First-principles data

Task: estimate the r2SCAN meta-GGA result for FeB-type hafnium monosilicide (001) (10.4 Å thin film).
Answer: E_vac − E_F 4.1 eV